Calculated properties

## tetragonal ordered Sn₀.₂₅Ge₀.₂₅Si₀.₅ (No. 122)
r²SCAN results
field gradient Vzz (Si): -0.12 ×10²¹ V/m²
field gradient's asymmetry (Si): 0.82

## Rb2HgZr3O8 (R3m)
r2SCAN shifted to the HSE06 gap results
refractive index at long wavelengths: 1.87
electronic permittivity: 3.48
refractive index at 589 nm: 1.91
birefringence at long wavelengths: 0.182
birefringence at 589 nm: 0.208
Abbe number: 27

## 9R-BaRuO3 (R-3m), +2% biaxial strain in the (0001) plane, other dimensions held
MS1 results
density of states within about 0.4 eV of the Fermi level: 0.600 states/eV per atom

## Ag2CuSbSe4 (I-4), temperature: 300
Boltzmann equation in r2SCAN+rVV10 results
mean width of the phonons, as a share of their frequency, at 300 K by the Boltzmann equation in r2SCAN: 12.70 %

## tetragonal TiSnSe (No. 129)
r²SCAN results
spin polarisation at Fermi level: 35 %

## C15 HfV₂
r2SCANh results
spin moment of V: 1.60 μB

## orthorhombic TaPd₃ (No. 59), (100) slab, 9.1 Å thick
r²SCAN results
work function: 4.80 eV

## tetragonal Ti₄NiPt (No. 129), superlattice, 2/2 stacking
r²SCAN results
density of states within about 0.4 eV of the Fermi level: 0.738 states/eV per atom